Computed values

- rhombohedral CaMg<sub>2</sub>CuAu<sub>4</sub> [R-3m, No. 166]: r2SCAN meta-GGA mean Bader charge on calcium atoms 1.44 e, mean Bader charge on magnesium atoms 1.60 e, mean Bader charge on copper atoms 0.25 e, mean Bader charge on gold atoms -1.22 e
- trigonal Bi<sub>4</sub>As<sub>2</sub>S<sub>3</sub> [P-3m1, No. 164]: r²SCAN+rVV10 cell volume per atom 27 Å^3/atom
- tetragonal MgSn<sub>3</sub>O<sub>4</sub> [I4mm, No. 107], +3.6% [110]/[001] shear strain: SevenNet-0+D3(BJ) (machine-learned potential) strain energy E<sub>s</sub> 0.152 meV per atom, shear component of the stress tensor 0.083 GPa
- tetragonal La<sub>2</sub>Ni<sub>3</sub>PdSb<sub>4</sub> [P-4m2, No. 115]: r2SCAN meta-GGA number of electrons in occupied 4d states per Pd atom 9.3, Pd 4d-band center vs. E<sub>F</sub> (occupied states) -3.47 eV, number of electrons in occupied 5s states per Sb atom 1.6, Sb 5s-band center vs. E<sub>F</sub> (occupied states) -10.00 eV, number of electrons in occupied 5p states per Sb atom 3.5, Sb 5p-band center vs. E<sub>F</sub> (occupied states) -3.68 eV
- triclinic TiAgBr<sub>6</sub> [P-1, No. 2]: mBEEF (remark: doubtful: it includes the strain energy of another functional's geometry) ΔE<sub>f</sub> -0.9 eV atom⁻¹
- Ag3PuF8 [C2/m]: HSE06 hybrid DFT calculated energy band gap 0.0 eV
- cubic KSmB<sub>12</sub> [Fm-3m, No. 225]: DFT (PBEsol) ΔE<sub>f</sub> -0.3 eV atom⁻¹
- monoclinic Sc<sub>2</sub>CuZn<sub>2</sub> [C2/m, No. 12]: r2SCAN meta-GGA C11 131 GPa, C12 67.7 GPa, C13 64.7 GPa, C22 99.6 GPa, C23 79.7 GPa, C33 134 GPa
- tetragonal Ti<sub>4</sub>MoSe<sub>4</sub> [I4/m, No. 87]: r2SCAN meta-GGA calculated energy band gap 0.0 eV
- triclinic KC<sub>6</sub>O<sub>3</sub>NH<sub>2</sub>Cl<sub>2</sub> [P-1, No. 2]: HSE06 hybrid DFT calculated monolayer band gap 2.18 eV
- tetragonal Zn<sub>2</sub>AuAlTe<sub>4</sub> [I-42m, No. 121], temperature: 600, bands: hse06, carriers: holes, doping: 19: strained cells' stresses (r²SCAN) longitudinal modulus C<sub>L</sub> as entered in AMSET 83 GPa
- tetragonal Sr<sub>2</sub>TaIr<sub>4</sub>Ge<sub>3</sub> [P-4m2, No. 115]: r2SCAN meta-GGA unscreened Drude plasma energy 2.61 eV, minimum unscreened plasma energy over polarizations 1.09 eV, energy of the lowest plasmon mode 15.21 eV, total solar absorptance of an opaque surface 51 %, T<sub>lum</sub> (film thickness 10 nm) 36 %, spectral width of the indefinite-permittivity range 0.00 eV